Calculated properties

We ran DFT-LDA on trigonal Se and found that its unit-cell volume is 69.20 Å³ and its number of atoms in the cell is 3.
When SrLuAgTe3 (space group Cmcm) is calculated with r2SCAN meta-GGA, the unit-cell volume (24 atoms) is 732.0 Å³.
We ran DFT (PBEsol) on SrCuInS3 (space group P21/m) and found that its unit-cell volume (Z = 2) is 253.0 Å³.
When CTh₂ (space group Fd3̄m, #227) is calculated with r2SCAN meta-GGA, the unit-cell volume (48 atoms) is 1201 Å³.
We ran BEEF-vdW on thiospinel Cr₂MnS₄ and found that its unit-cell volume is 1050 Å³ and its number of formula units Z is 8.
We ran r2SCAN+D3 on livingstonite HgS₈Sb₄ and found that its unit-cell volume is 2502 Å³ and its number of atoms in the cell is 104.
We ran DFT (PBEsol) on Mn₂ReTa₄W (space group Pmm2, #25) and found that its unit-cell volume (Z = 1) is 121.0 Å³.
When BaSrTi2O6 (space group Fm-3m) is calculated with DFT-LDA, the unit-cell volume (40 atoms) is 477.1 Å³.
We ran r2SCAN+rVV10 on NaNbO₆PbTc (space group P1, #1) and found that its unit-cell volume is 122.4 Å³ and its number of atoms in the cell is 10.
When ClLaO (space group P4/nmm, #129) is calculated with AM05, the unit-cell volume (6 atoms) is 115.2 Å³.
When BiInSn (space group P4̄3m, #215) is calculated with r2SCAN meta-GGA, the unit-cell volume (12 atoms) is 383.1 Å³.
We ran DFT (PBEsol) on Al2ZnSnN4 (space group Pm) and found that its unit-cell volume (Z = 1) is 95.25 Å³.
We ran WC on C₃NbTa₂ (space group P3̄m1, #164) and found that its unit-cell volume is 66.30 Å³, its number of atoms in the cell is 6 and its volume per atom is 11.05 Å³.
We ran rSCAN on BeTe (space group Fm3̄m, #225) and found that its unit-cell volume is 154.4 Å³ and its number of formula units Z is 4.
We ran r2SCAN meta-GGA on F₅Ga₂Li (space group C2, #5) and found that its unit-cell volume (Z = 2) is 266.9 Å³.
We ran PBE+U on EuRe4B4 (space group P42/n) and found that its unit-cell volume (Z = 2) is 237.6 Å³ and its volume per atom is 13.20 Å³.